At the r²SCAN+rVV10 level, BiGeTe3 [#162] shows a C11 of 60.9 GPa, a C12 of 20.3 GPa, a C13 of 12.4 GPa, a C33 of 25.6 GPa, a C44 of 10.1 GPa and a C15 of 6.1 GPa.
According to r²SCAN + SOC, conduction-band electrons in Tb3WB7 [#63] (remark: The undoped crystal's own electrons and holes change the coefficient by 10 μV/K or more up to 10²¹ per cm³ at 300 K, up to 10²¹ at 600 K and up to 10²¹ at 900 K, and the second set's often at heavier doping and lower temperature too. Those values hang on the overlap, and on giving electrons and holes the same relaxation time. r2SCAN can close a real gap. In the DFT code and without spin-orbit coupling, HSE06 gives these bands no gap) has a thermoelectric power at 300 K and a carrier density of 1e+18 cm⁻³ of -14 μV/K, a thermoelectric power at 300 K and a carrier density of 1e+19 cm⁻³ of -15 μV/K, a thermoelectric power at 300 K and a carrier density of 1e+20 cm⁻³ of -22 μV/K and a thermoelectric power at 300 K and a carrier density of 1e+21 cm⁻³ of -31 μV/K.
According to r²SCAN+rVV10 with HSE06 band edges, a Li(110) contact to MgCN2(01-12), coincidence cell 2 (remark: this method failed a lab check: a barrier's change between two metals on one substrate) has a Schottky barrier to the conduction band of 1.31 eV and a Schottky barrier to the valence band of 3.71 eV.
At the r²SCAN level, Co7Al12 [#2] shows a bulk modulus B0 of 152 GPa.
At the r²SCAN level, InGeAsS [#156] shows a Kurtz–Perry effective second-harmonic generation coefficient dKP of 69.1 pm/V, a largest nonlinear optical coefficient d with fundamental and second harmonic polarised in the same direction of 92.6 pm/V and a Miller coefficient of 0.128 pm/V.
According to r²SCAN, Sr2Zn4AlGe3 [#115] has a mean net atomic charge of Sr from Bader analysis of 1.37 e, a mean net atomic charge of Zn from Bader analysis of -0.16 e, a mean net atomic charge of Al from Bader analysis of 0.57 e and a mean net atomic charge of Ge from Bader analysis of -0.90 e.
At the r²SCAN level, the (114) surface of Fe5Ga2Si [I4/mmm] shows an E_vac − EF of 4.65 eV.
At the r²SCAN level, Li6AgF12 [#148] shows a magnetic polarization J of 0.059 T and a spin polarization ratio at the Fermi level of -100 %.